Calculated properties

formula  space group  theory  result
WCo3Si4  R3  HSE  unit cell volume (hexagonal axes) 282.6 Å³; number of atoms in the cell 24
W2Ru7Ir  P3m1  GGA-PBEsol  unit cell volume 138.8 Å³; number of formula units Z 1
CuInS2  R-3m  GGA-PBE  cell volume V (hexagonal axes, Z = 3) 218.3 Å³; volume per atom 18.19 Å³
Na2YMnO4  C2/c  r2SCAN+U  cell volume V (32 atoms) 393.9 Å³
La2AuSi3  P-6m2  optB88-vdW  volume of the unit cell (6 atoms) 138.6 Å³; volume per atom 23.09 Å³
Ag3Pd  I4/mmm  PET-OMat-S (machine-learned potential)  unit-cell volume 136.6 Å³; number of formula units Z 2; volume per atom 17.07 Å³
In2Ga3As4Sb  R3m  r²SCAN  unit cell volume (hexagonal axes) 788.7 Å³; number of formula units Z 3
NaLiSe2  P3m1  GGA-PBE  volume of the conventional unit cell 183.2 Å³; number of atoms in the cell 8